{"formula": "Ba2SnTe5", "sg": "Pnma, No. 62", "xc": "HSE06 with spin-orbit coupling where it matters, averaged at 300 K, over all directions", "direction-averaged hole mass from HSE06 [m₀]": 0.55}
{"formula": "InSeS", "sg": "P21/c, No. 14", "xc": "HSE06 with spin-orbit coupling where it matters, averaged at 300 K", "direction-averaged hole mass from HSE06 [m₀]": 1.08}